{"formula": "Y5Ga3Ge", "sg": "Cm", "xc": "DFT (PBEsol)", "cell volume [Å³]": 426.3, "number of atoms in the cell": 18}
{"formula": "NaAlAs", "sg": "C2/m", "xc": "PET-MAD-S 1.6 (machine-learned potential)", "cell volume (Z = 4) [Å³]": 265.1}
{"formula": "monoclinic Cs₅H₄F", "sg": "C2/m", "xc": "r2SCAN meta-GGA", "cell volume (20 atoms) [Å³]": 620.6}
{"formula": "monoclinic La₃ZnSn", "sg": "C2/m", "xc": "r2SCAN meta-GGA", "cell volume [Å³]": 620.0, "number of atoms in the cell": 20}
{"formula": "EuOBr", "sg": "P4/nmm", "xc": "r2SCAN meta-GGA", "cell volume (6 atoms) [Å³]": 129.7, "volume per atom [Å³]": 21.61}
{"formula": "monoclinic SrPb₅Te₆", "sg": "C2/m", "xc": "r2SCAN meta-GGA", "cell volume [Å³]": 851.8, "number of atoms in the cell": 24, "volume per atom [Å³]": 35.49}
{"formula": "Al4Si7P5", "sg": "P-4m2", "xc": "r2SCAN meta-GGA", "cell volume [Å³]": 321.0, "number of formula units Z": 1}
{"formula": "hexagonal W₅B₂C₃", "sg": "P6̄m2", "xc": "r2SCAN meta-GGA", "cell volume (Z = 1) [Å³]": 108.0, "volume per atom [Å³]": 10.80}